trigonal YF$_{3}$ (space group P-3c1, no. 165), Y self-interstitial / r2SCAN with HSE06 band edges / transition level above valence band (+3/+2) 6.94 eV / transition level below conduction band (+3/+2) 3.08 eV / transition level above valence band (+2/+1) 7.29 eV / transition level below conduction band (+2/+1) 2.73 eV / transition level above valence band (+1/0) 8.25 eV / transition level below conduction band (+1/0) 1.77 eV
Ba2BiSbO6 (space group C2/m), O vacancy, site 4i at 0.27 0 0.21 / DD-RSH-CAM (remark: further charges may be stable) / transition level above valence band (+2/0) 1.99 eV / transition level below conduction band (+2/0) 1.50 eV
monoclinic AuGeAs (space group C2, no. 5), S incorporated on the As sublattice / r2SCAN with HSE06 band edges / transition level above valence band (+1/0) 0.45 eV / transition level below conduction band (+1/0) 0.00 eV
orthorhombic carnegieite NaAlSiO$_{4}$, vacancy on the O sublattice, Wyckoff position 4a (0.24, 0.35, 0.4) / DD-RSH-CAM (remark: further charges may be stable) / transition level above valence band (+2/0) 4.89 eV / transition level below conduction band (+2/0) 4.79 eV
In6TeO12 (space group R-3), Mg on In's site / r2SCAN with HSE06 band edges / transition level above valence band (+2/+1) 0.77 eV / transition level below conduction band (+2/+1) 2.10 eV / transition level above valence band (+1/0) 0.91 eV / transition level below conduction band (+1/0) 1.96 eV / transition level above valence band (0/-1) 1.01 eV / transition level below conduction band (0/-1) 1.86 eV
monoclinic PdSeO$_{3}$ (space group P2$_{1}$/m, no. 11), F incorporated on the O sublattice, Wyckoff 4f, x = 0.3, y = 0.54, z = 0.29 / HSE / transition level above valence band (+1/0) 1.24 eV / transition level below conduction band (+1/0) 1.60 eV / transition level above valence band (0/-1) 1.51 eV / transition level below conduction band (0/-1) 1.34 eV
trigonal AlSiP (space group P3m1, no. 156), Se incorporated on the P sublattice, 1b site (1/3, 2/3, 0.09) / r2SCAN with HSE06 band edges / transition level above valence band (+1/0) 1.61 eV / transition level below conduction band (+1/0) 0.04 eV
α-quartz GeO$_{2}$, vacancy on the O sublattice neighboring Al incorporated on the Ge sublattice / HSE / transition level above valence band (+1/0) 3.45 eV / transition level below conduction band (+1/0) 2.02 eV / transition level above valence band (0/-1) 3.58 eV / transition level below conduction band (0/-1) 1.89 eV
orthorhombic MgPdPt$_{2}$O$_{6}$ (space group Cmmm, no. 65), vacancy on the Pt sublattice / r2SCAN with HSE06 band edges / transition level above valence band (-2/-3) 1.44 eV / transition level below conduction band (-2/-3) 0.73 eV / transition level above valence band (-3/-4) 1.72 eV / transition level below conduction band (-3/-4) 0.45 eV
orthorhombic InGaAlSb$_{3}$ (space group Imm2, no. 44), Si incorporated on the Ga sublattice / DD-RSH-CAM / transition level above valence band (+1/0) 1.04 eV / transition level below conduction band (+1/0) 0.00 eV
tetragonal ordered ZnTe$_{0.5}$Se$_{0.5}$ (space group I-42d, no. 122), N incorporated on the Te sublattice / HSE / transition level above valence band (0/-1) 0.06 eV / transition level below conduction band (0/-1) 2.23 eV
orthorhombic Zn$_{2}$BeO$_{3}$ (space group Imm2, no. 44), vacancy on the Zn sublattice / HSE (remark: further charges may be stable) / transition level above valence band (+2/-1) 0.82 eV / transition level below conduction band (+2/-1) 2.75 eV / transition level above valence band (-1/-2) 1.35 eV / transition level below conduction band (-1/-2) 2.22 eV
La2(SeO3)3 (space group Pnma), Zr on La's site / r2SCAN with HSE06 band edges / transition level above valence band (+1/-1) 2.84 eV / transition level below conduction band (+1/-1) 2.21 eV / transition level above valence band (-1/-3) 3.80 eV / transition level below conduction band (-1/-3) 1.25 eV
wurtzite MgTe, Mg self-interstitial / HSE / transition level above valence band (+2/+1) 2.07 eV / transition level below conduction band (+2/+1) 1.30 eV / transition level above valence band (+1/0) 2.60 eV / transition level below conduction band (+1/0) 0.77 eV
triclinic Li$_{6}$Nb$_{2}$O$_{7}$ (space group P-1, no. 2), vacancy on the Li sublattice, 2i site at (0.26, 0.12, 0.15) / HSE (remark: By its imaginary polar vibration the perfect crystal would distort at 0 K, and these numbers are for the undistorted form) / transition level above valence band (+3/+2) 0.56 eV / transition level below conduction band (+3/+2) 0.72 eV / transition level above valence band (+2/+1) 0.57 eV / transition level below conduction band (+2/+1) 0.72 eV
tetragonal ordered AlAs$_{0.5}$P$_{0.5}$ (space group P-4m2, no. 115), As self-interstitial / HSE (remark: further charges may be stable) / transition level above valence band (+3/+1) 0.21 eV / transition level below conduction band (+3/+1) 1.71 eV
monoclinic BaHf$_{2}$O$_{5}$ (space group C2/m, no. 12), Cl incorporated on the O sublattice, 4i site at (0.3, 0, 0.62) / HSE (remark: further charges may be stable) / transition level above valence band (+1/-1) 4.74 eV / transition level below conduction band (+1/-1) 0.37 eV
trigonal Ba$_{2}$CaTe$_{3}$ (space group P-3m1, no. 164), vacancy on the Ca sublattice / r2SCAN+rVV10 with HSE06 band edges / transition level above valence band (+2/-1) 0.46 eV / transition level below conduction band (+2/-1) 1.72 eV / transition level above valence band (-1/-2) 0.81 eV / transition level below conduction band (-1/-2) 1.37 eV
monoclinic HfO$_{2}$ (space group P2$_{1}$/c, no. 14), F incorporated on the O sublattice neighboring Al incorporated on the Hf sublattice / r²SCAN / transition level above valence band (+1/0) -0.23 eV
beta-SnSe (space group Cmcm), interstitial Sn / HSE (remark: further charges may be stable; By its imaginary polar vibration the perfect crystal would distort at 0 K, and these numbers are for the undistorted form) / transition level above valence band (+2/+1) 0.48 eV / transition level below conduction band (+2/+1) 0.00 eV / transition level above valence band (+1/0) 0.48 eV / transition level below conduction band (+1/0) 0.00 eV
tetragonal ZrSiO$_{4}$ (space group I4$_{1}$/amd, no. 141), P incorporated on the Si sublattice neighboring N incorporated on the O sublattice / HSE (remark: N_O–P_Si(+5) may not be converged; the host may rearrange around N_O–P_Si(+3); the host may rearrange around N_O–P_Si(+5)) / transition level above valence band (+5/+3) 0.53 eV / transition level below conduction band (+5/+3) 5.92 eV
trigonal PbAs$_{2}$O$_{6}$ (space group P-31m, no. 162), Mo incorporated on the As sublattice / HSE / transition level above valence band (+1/0) 1.44 eV / transition level below conduction band (+1/0) 2.42 eV
TlCd(NO2)3 (space group R3), F on O's site, site 9b at 0.0 0.77 0.29 / HSE / transition level above valence band (+1/0) 0.96 eV / transition level below conduction band (+1/0) 2.90 eV
monoclinic Hf(HPO$_{4}$)$_{2}$·H$_{2}$O (space group P2$_{1}$/c, no. 14), Cl incorporated on the O sublattice, 4e Wyckoff site, (x, y, z) = (0.27, 0.72, 0.77) / DD-RSH-CAM / transition level above valence band (+1/-1) 6.29 eV / transition level below conduction band (+1/-1) 4.22 eV
orthorhombic Mg$_{2}$CdSeS$_{2}$ (space group Cmc2$_{1}$, no. 36), Ni incorporated on the Mg sublattice / HSE / transition level above valence band (+1/0) 0.25 eV / transition level below conduction band (+1/0) 3.19 eV / transition level above valence band (0/-1) 2.79 eV / transition level below conduction band (0/-1) 0.65 eV
Ga3AlN4 (space group P-43m), Si on Ga's site / DD-RSH-CAM / transition level above valence band (+1/0) 4.10 eV / transition level below conduction band (+1/0) 0.04 eV
CuGa2AsS2 (space group I-4m2), Mg on Cu's site / HSE / transition level above valence band (+1/0) 1.15 eV / transition level below conduction band (+1/0) 0.02 eV
monoclinic CsKZrS$_{3}$ (space group C2/c, no. 15), vacancy on the K sublattice / DD-RSH-CAM / transition level above valence band (+1/-1) 1.29 eV / transition level below conduction band (+1/-1) 2.72 eV
monoclinic Hg$_{2}$PBrCl (space group C2/m, no. 12), vacancy on the Br sublattice / DD-RSH-CAM / transition level above valence band (+1/-1) 2.26 eV / transition level below conduction band (+1/-1) 0.27 eV
orthorhombic Ca$_{5}$Ga$_{2}$Sb$_{6}$ (space group Pbam, no. 55), interstitial H atom / HSE (remark: further charges may be stable) / transition level above valence band (+1/-1) 0.06 eV / transition level below conduction band (+1/-1) 0.31 eV
orthorhombic Li$_{3}$BS$_{3}$ (space group Pnma, no. 62), Cl incorporated on the S sublattice, 8d site (0.08, 0.59, 0.24) / r2SCAN with HSE06 band edges / transition level above valence band (+1/0) 2.90 eV / transition level below conduction band (+1/0) 1.23 eV / transition level above valence band (0/-1) 3.27 eV / transition level below conduction band (0/-1) 0.87 eV
cubic BaSnO3 (space group Pm-3m), interstitial Ba / HSE (remark: further charges may be stable) / transition level above valence band (+2/+1) 2.48 eV / transition level below conduction band (+2/+1) 0.03 eV / transition level above valence band (+1/0) 2.51 eV / transition level below conduction band (+1/0) 0.00 eV